Calculated properties

LaC8 (space group P6/mmm) by r2SCAN+SOC → unit cell volume (Z = 1) 101.7 Å³
SrAlGeO3(BO3) (space group R-3) by r²SCAN → unit cell volume (hexagonal axes, Z = 6) 687.0 Å³, volume per atom 11.45 Å³
cubic K3Sb (space group Fm-3m) by LDA → unit cell volume 549.3 Å³, number of formula units Z 4
GaCuPtLa (space group R3m) by MACE-MPA-0 (machine-learned potential) → unit cell volume (hexagonal axes, 12 atoms) 248.5 Å³
vanadium dichloride (space group C2/m) by PBE+D3(BJ) → unit cell volume 121.4 Å³, number of formula units Z 2
Co4YNaO8 (space group F-43m) by PET-OMat-S (machine-learned potential) → unit cell volume 599.6 Å³, number of formula units Z 4
NH4InSeS (space group C2) by r2SCAN+rVV10 → unit cell volume (Z = 4) 499.8 Å³
Sn2Ag2Sr (space group I4/mmm) by revPBE → unit cell volume (Z = 2) 274.3 Å³
γ-InSe (space group R3m) by PBE+D3(BJ) → unit cell volume (hexagonal axes, Z = 6) 352.0 Å³
Tl3AsSeS2 (space group Cm) by r²SCAN → unit cell volume (Z = 2) 400.5 Å³
PdPtSi (space group P63/mmc) by PBE → unit cell volume (Z = 2) 87.61 Å³
C16H12BrNO3 (space group P21) by r2SCAN+rVV10 → unit cell volume 665.9 Å³, number of atoms in the cell 66
TaPI (space group P-6m2) by PBE+D3(BJ) → unit cell volume 262.7 Å³, number of atoms in the cell 12, volume per atom 21.89 Å³
GaSiTe (space group R-3m) by r2SCAN+D4 → unit cell volume (hexagonal axes) 481.1 Å³, number of formula units Z 6, volume per atom 26.73 Å³
orthorhombic zinc tin nitride (space group Pna21) by LDA → unit cell volume (16 atoms) 208.9 Å³
double perovskite YBa2SbO6 (space group Fm-3m) by PBEsol → unit cell volume (40 atoms) 591.2 Å³
gadolinium antimonide (space group I4/mmm) by PBEsol → unit cell volume (4 atoms) 117.5 Å³
SnSeHBr (space group R3m) by r2SCAN+D3(BJ) → unit cell volume (hexagonal axes, 12 atoms) 238.8 Å³
PbHgBeSe4 (space group Aem2) by PBEsol → unit cell volume 731.4 Å³, number of atoms in the cell 28
Hf2S3Se (space group Cm) by PBE+D3(BJ) → unit cell volume 265.5 Å³, number of atoms in the cell 12, volume per atom 22.13 Å³
Cd5Se2Te3 (space group R3m) by AM05 → unit cell volume (hexagonal axes) 969.7 Å³, number of formula units Z 3
AgBa2Se3 (space group Cmcm) by r2SCAN+rVV10 → unit cell volume 741.8 Å³, number of atoms in the cell 24
V2Hf2C3N (space group Pmmm) by PBEsol → unit cell volume 84.47 Å³, number of formula units Z 1
Al3Cu2NiZrSc2 (space group Amm2) by HSE06 → unit cell volume (18 atoms) 294.3 Å³